Simulation summary

Formula, Space group, Theory, Result
Ga2YBN4, #6, SevenNet-l3i5 (machine-learned potential), conventional cell volume 95.22 Å³; number of formula units Z 1
CsK3, #123, PBEsol, unit-cell volume 313.6 Å³; number of formula units Z 1